Computed values

Q: What does DFT (r2SCAN) give for CaAmV2O8 [I-4m2]?
A: The energy above hull is 8 meV/atom, the cohesive energy is 5.93 eV/atom, the density is 5.25 g/cm³ and the formation energy with spin-orbit coupling is -2.927 eV/atom.

Task: estimate the DFT (r2SCAN) result for Fe3Co [I4/mmm].
Answer: site moments (Co) 1.95 μB

Task: estimate the DFT (PBEsol) result for HInS2 [R3m, rhombohedral].
Answer: lowest optical phonon at the zone centre (negative if imaginary) 159.0 cm⁻¹, mean electronic relative permittivity 5.877, long-wavelength refractive index (mean over directions) 2.424 and birefringence (extraordinary less ordinary index) 0.020

Q: What does hybrid DFT (HSE06) give for a hydrogen-site vacancy in C17H16N2 [P-1, triclinic]?
A: The transition level above valence band (+1/0) is 1.12 eV and the transition level below conduction band (+1/0) is 2.46 eV.

Q: What does r²SCAN+U give for CoF4Ni [Cmmm, orthorhombic] (absolute temperature 600 K)?
A: The median free path (heat carriers) is 7.6 nm, the median speed (heat carriers) is 2.9 km/s and the median lifetime (heat carriers) is 2.2 ps.

Task: estimate the DFT (r2SCAN) result for CoPd12Au3 [P4/mmm].
Answer: site moments (Co) 2.35 μB

Task: estimate the r²SCAN+rVV10 result for PdSe3Si [C2/m, monoclinic].
Answer: electron density of states mass 0.78 m_e, effective density of conduction states at 300 K 1.7e+19 per cm³, distance to the next conduction band 0.28 eV, hole mass 1.3 m_e, hole density of states mass 1.9 m_e and effective density of valence states at 300 K 6.5e+19 per cm³

Q: What does r²SCAN+rVV10 give for La3NSe3 [P21/c, monoclinic]?
A: The electrons per atom (filled shells, Se 4p) is 4.6 and the band centre from the valence band top (filled shells, Se 4p) is -1.81 eV.

Q: What does hybrid DFT (HSE06) give for a silicon divacancy in zinc blende GeSi (ordered alloy phase) (remark: v_Si–v_Si(-2) can rearrange into a lower defect; v_Si–v_Si can rearrange into a lower defect; shallow levels aren't counted)?
A: The lowest stable charge is -2 e.

Q: What does SCAN+rVV10 give for MoTi3S4Se4 [P3m1] (on the lattice of MoSn3S4Se4)?
A: The density of states within about 0.4 eV of the Fermi level is 0.446 states/eV per atom.

Q: What does DFT (r2SCAN) give for In2ScY2 [Immm, orthorhombic]?
A: The interband ε2 (0.5 eV) is 42, the interband ε2 (0.75 eV) is 26, the interband ε2 (1 eV) is 24, the interband ε2 (1.25 eV) is 22, the interband ε2 (1.5 eV) is 19 and the interband ε2 (2 eV) is 12.

Task: estimate the DFT (PBEsol) result for Cl6CoSn [R-3, rhombohedral].
Answer: elastic Debye temperature 285.7 K

Task: estimate the r²SCAN with HSE06 band edges result for the hydrogen interstitial in GaInN2 [I-42d, tetragonal] (growth conditions most conducive to defect formation).
Answer: formation energy with Fermi level at valence band top (charge +1) -0.13 eV and formation energy with Fermi level at valence band top (charge 0) 1.35 eV

Task: estimate the DFT (r2SCAN) result for Al3As4Ga [P3m1, trigonal].
Answer: lowest optical phonon at the zone centre (negative if imaginary) 56.63 cm⁻¹

Q: What does hybrid DFT (HSE06) give for BaHgO7P2 [P-1, triclinic]?
A: The theoretical least direct gap is 4.03 eV, the theoretical band gap with spin-orbit coupling is 3.93 eV and the theoretical least direct gap with spin-orbit coupling is 3.97 eV.

Task: estimate the r²SCAN with HSE06 band edges result for Al on Hf's site in HfSiO4 [I41/amd].
Answer: transition level above valence band (0/-1) 1.35 eV and transition level below conduction band (0/-1) 5.90 eV